Calculated properties

Mo3CAs [Cmcm] | r²SCAN | conventional cell volume (Z = 4): 272.8 Å³ | volume per atom: 13.64 Å³
Mg5Ag6Pb [C2/m] | PET-OMat-S (machine-learned potential) | conventional cell volume (Z = 2): 467.6 Å³ | volume per atom: 19.48 Å³
TaGe [P63/mmc] | PET-MAD-S 1.6 (machine-learned potential) | conventional cell volume: 86.33 Å³ | number of atoms in the cell: 4
SrSb2O6 [C2/m] | PET-OMAD-S+D3(BJ) (machine-learned potential) | conventional cell volume (18 atoms): 265.5 Å³
Mg5S3SeTe [Imm2] | PET-OMat-S+D3(BJ) (machine-learned potential) | conventional cell volume: 496.7 Å³ | number of atoms in the cell: 20
Ba2TiTaO6 [Fm-3m] | TPSS | conventional cell volume (Z = 4): 535.5 Å³
Sn2P2Se6 [P21/c] | PBE+D3 | conventional cell volume: 491.8 Å³ | number of formula units Z: 2
anatase-type SnO2 | rigid-ion Morse (force field) | conventional cell volume: 158.7 Å³ | number of atoms in the cell: 12
Ba2IrH5 [I4mm] | r²SCAN | conventional cell volume: 262.1 Å³ | number of atoms in the cell: 16 | volume per atom: 16.38 Å³
FeGe3Se2Te2 [Cm] | PET-OMat-S (machine-learned potential) (remark: not the ground state) | conventional cell volume: 392.4 Å³ | number of atoms in the cell: 16
AlSe [R3m] | r2SCAN+D4 | conventional cell volume (hexagonal axes, Z = 6): 301.7 Å³
Pt2AgCu4Al3 [Cm] | EAM (force field) (remark: doubtful: it relaxed to a cell whose proportions differ from the given one's by over 8%) | conventional cell volume (20 atoms): 299.0 Å³